First-principles data

r²SCAN+rVV10 with HSE06 band edges gives hexagonal GaN (11$\bar{2}$0) on monoclinic InGa$_3$N$_4$ (010) [wurtzite (11-20)] a barrier height for holes going from GaN to InGa$_3$N$_4$ of -0.31 eV and a barrier height for electrons going from InGa$_3$N$_4$ to GaN of 0.71 eV.